Calculated properties

## Cu2InGaO4 (space group R-3m), 1 + 1 superlattice
GGA-PBEsol results
formation energy from the elements: -1.25 eV per atom

## SrLaSe₂ (space group P4/mmm)
r²SCAN+rVV10 results
density of states at the Fermi level: 0.36 per eV per atom